Simulation summary

formula  symmetry  system  functional  result
film of ruthenium monosilicide (110) [P2<sub>1</sub>3] on strontium dialuminate (001) [C2/c]  -  -  r²SCAN+rVV10  work of separation 1.38 J/m²; shortest distance across 1.70 Å; interface dipole 1.77 eV
Zr4FeAg  P4/mcc  -  r2SCAN  nearest neighbours (Zr–Fe) 2.67 Å; nearest neighbours (Ag–Ag) 2.83 Å
Y<sub>3</sub>AlN  Pm-3m  neutral vacancy on the N sublattice, N-rich  r2SCAN  unrelaxed formation energy 5.13 eV
Ta<sub>14</sub>WIr  Cmmm  -  r2SCAN  shear modulus 74.4 GPa; Young's modulus 201 GPa; Poisson ratio 0.35; density 17.2 g/cm³; hydrostatic bulk modulus 219 GPa; universal anisotropy index 0.03
Ta<sub>3</sub>RuRh<sub>2</sub>  Imma  -  r2SCAN  resistivity times mean free path along worst axis 10.4 ×10⁻¹⁶ Ω m²
Na<sub>3</sub>La<sub>2</sub>YS<sub>6</sub>  C2/m  -  r²SCAN shifted to the HSE06 gap  refractive index at 589 nm (perpendicular to the ab plane) 2.22; refractive index at 589 nm (along a) 2.36; refractive index at 589 nm (along b) 2.36
SrAuGa2Ge  Imm2  -  r2SCAN  states at Fermi level with spin-orbit coupling 0.32 per eV per atom
TiAu<sub>4</sub>  I4/m  -  HSE06  sizes of the largest moments within atomic spheres (Ti) 0.89 μB
C<sub>8</sub>H<sub>6</sub>N<sub>2</sub>O<sub>2</sub>S<sub>4</sub>  P-1  at 2 GPa  rSCAN  calculated band gap 1.12 eV
CuCd<sub>2</sub>InSe<sub>4</sub>  Cm  -  BEEF-vdW  lowest optical phonon at the zone centre (negative if imaginary) 36.12 cm⁻¹
BaTaF7  P21/c  -  r2SCAN  electron effective mass 38.00 electron masses
Cs<sub>2</sub>Rb<sub>2</sub>CdAs<sub>2</sub>  R-3m  -  r²SCAN+rVV10 shifted to the HSE06 gap  calculated onset above band gap 0.88 eV; onset of direct absorption at 10 per μm 2.37 eV; direct absorption at 589 nm 2.6 per μm; efficiency of an ideal solar cell 0.5 μm thick by direct absorption 12.4 %